{"compound": "Sc₃YO₆", "space_group": "#206", "method": "r2SCAN meta-GGA", "strongest Raman line [cm-1]": 415, "strongest Raman line percent of area": 28, "strongest Raman line efficiency [×10⁻⁹ per cm per sr]": 120, "total Raman efficiency [×10⁻⁹ per cm per sr]": 430, "mean electronic permittivity": 4.15}
{"compound": "Sn₂GeZnO₄", "space_group": "#6", "method": "rVV10", "volume [Å³/atom]": 18}
{"compound": "C4H8GeO8", "space_group": "P21/c", "method": "r2SCAN+rVV10", "hole mass (at 5° from a) [m_e]": 4.6, "hole mass (along b) [m_e]": 12, "hole mass (at 5° from the normal to the ab plane) [m_e]": 15}
{"compound": "In₂CuAgTe₂Se₂", "space_group": "#5", "system": "Hᵢ", "method": "r2SCAN+rVV10, against HSE06's band edges", "defect's deepest level, from the nearer band edge [eV]": 0.08, "defect's donor level, below the conduction-band bottom [eV]": 0.08, "defect's acceptor level, above the valence-band top [eV]": 0.70, "formation energy of interstitial H⁺ at the valence-band top [eV]": 1.12}
{"compound": "Li₃Na₃TePo₂", "space_group": "#44", "method": "GGA-PBEsol", "lowest optical phonon at the zone centre (negative if imaginary) [cm⁻¹]": 41.12, "mean electronic relative permittivity": 5.220, "long-wavelength refractive index (mean over directions)": 2.285}
{"compound": "Al₃Pd₆NbTa₂", "space_group": "#65", "method": "SCAN", "remark": "doubtful: it includes the strain energy of another functional's geometry", "formation energy [eV/atom]": -0.7}
{"compound": "Zn₂Au₄Ni", "space_group": "#139", "method": "r2SCAN meta-GGA", "quadrupole coupling size (Zn) [MHz]": 12.8, "highest NQR line (Zn) [MHz]": 3.72}
{"compound": "RhCa₃O₆", "space_group": "#148", "method": "r2SCAN meta-GGA", "mean phonon frequency (Ca) [cm-1]": 227, "mean phonon frequency (Rh) [cm-1]": 263, "mean phonon frequency (O) [cm-1]": 401}
{"compound": "CsGeSbI₆", "space_group": "#149", "method": "revPBE0", "calculated band gap [eV]": 3.8}
{"compound": "Cu₃Mg₂Ge", "space_group": "#166", "method": "r2SCAN meta-GGA", "mean Bader charge (Mg) [e]": 1.58, "mean Bader charge (Cu) [e]": -0.74, "mean Bader charge (Ge) [e]": -0.93}
{"compound": "C₂SO₄F₄", "space_group": "#14", "method": "r2SCAN+rVV10", "bulk modulus [GPa]": 11}
{"compound": "CdHgTeS", "space_group": "#160", "method": "r2SCAN+rVV10", "reflectance (450 nm) [%]": 32, "reflectance (550 nm) [%]": 31, "reflectance (633 nm) [%]": 29, "reflectance (650 nm) [%]": 29}